First-principles data

intermetallic Ba4Pd3In [Pmm2, orthorhombic] / r²SCAN / E_above_hull 52 meV atom⁻¹ / cohesive energy Ec 3.39 eV per atom / total DOS at the Fermi energy 0.57 per eV per atom / bare Sommerfeld coefficient 10.80 mJ/(mol K²) / crystallographic density Dx 6.10 g/cc
ZrP2Se [Pm] / r2SCAN+rVV10 / E_above_hull 87 meV atom⁻¹ / cohesive energy Ec 4.86 eV per atom / total DOS at the Fermi energy 0.06 per eV per atom / bare Sommerfeld coefficient 0.56 mJ/(mol K²) / crystallographic density Dx 4.61 g/cc
Sr6Sb2PS [P21/c] / r2SCAN+rVV10 / E_above_hull 94 meV atom⁻¹ / cohesive energy Ec 3.79 eV per atom / total DOS at the Fermi energy 0.23 per eV per atom / bare Sommerfeld coefficient 5.5 mJ/(mol K²) / crystallographic density Dx 3.93 g/cc / formation enthalpy with spin-orbit coupling -1.404 eV per atom
intermetallic Ba4AgGa3 [Pmm2, orthorhombic] / r²SCAN / E_above_hull 50 meV atom⁻¹ / cohesive energy Ec 2.82 eV per atom / total DOS at the Fermi energy 0.91 per eV per atom / bare Sommerfeld coefficient 17.12 mJ/(mol K²) / crystallographic density Dx 5.11 g/cc
americium molybdenum nitride AmMoN3 [C2/c, monoclinic] / r²SCAN / E_above_hull 0.0 meV atom⁻¹ / cohesive energy Ec 5.33 eV per atom / total DOS at the Fermi energy 0.39 per eV per atom / bare Sommerfeld coefficient 4.65 mJ/(mol K²) / crystallographic density Dx 8.32 g/cc / formation enthalpy with spin-orbit coupling -0.906 eV per atom
Pu3AsO3 [R-3, rhombohedral] / r²SCAN / E_above_hull 69 meV atom⁻¹ / cohesive energy Ec 5.80 eV per atom / total DOS at the Fermi energy 0.47 per eV per atom / bare Sommerfeld coefficient 7.84 mJ/(mol K²) / crystallographic density Dx 10.25 g/cc / formation enthalpy with spin-orbit coupling -2.766 eV per atom
molybdenum manganese rhodium silicide MoMnRhSi [F-43m, cubic] / r²SCAN / E_above_hull 102 meV atom⁻¹ / cohesive energy Ec 5.20 eV per atom / total DOS at the Fermi energy 0.31 per eV per atom / bare Sommerfeld coefficient 2.96 mJ/(mol K²) / crystallographic density Dx 8.75 g/cc
Y3C4 [P4/mnc] / r²SCAN / E_above_hull 0.0 meV atom⁻¹ / cohesive energy Ec 6.59 eV per atom / total DOS at the Fermi energy 0.20 per eV per atom / bare Sommerfeld coefficient 3.36 mJ/(mol K²) / crystallographic density Dx 4.96 g/cc
intermetallic Mg2NbPd9 [P4/mmm, tetragonal] / r²SCAN / E_above_hull 17 meV atom⁻¹ / cohesive energy Ec 4.39 eV per atom / total DOS at the Fermi energy 0.64 per eV per atom / bare Sommerfeld coefficient 18.0 mJ/(mol K²) / crystallographic density Dx 9.99 g/cc
CeIr3Si2 [P6/mmm] / r²SCAN / E_above_hull 63 meV atom⁻¹ / cohesive energy Ec 6.77 eV per atom / total DOS at the Fermi energy 0.62 per eV per atom / bare Sommerfeld coefficient 8.76 mJ/(mol K²) / crystallographic density Dx 12.92 g/cc / formation enthalpy with spin-orbit coupling -0.966 eV per atom
intermetallic IrCuSn4 [I41/amd, tetragonal] / r²SCAN / E_above_hull 46 meV atom⁻¹ / cohesive energy Ec 4.11 eV per atom / total DOS at the Fermi energy 0.29 per eV per atom / bare Sommerfeld coefficient 4.08 mJ/(mol K²) / crystallographic density Dx 9.33 g/cc / formation enthalpy with spin-orbit coupling -0.094 eV per atom
intermetallic Ni2Cu8Zn [C2/m, monoclinic] / r²SCAN / E_above_hull 24 meV atom⁻¹ / cohesive energy Ec 3.83 eV per atom / total DOS at the Fermi energy 0.39 per eV per atom / bare Sommerfeld coefficient 10.1 mJ/(mol K²) / crystallographic density Dx 9.19 g/cc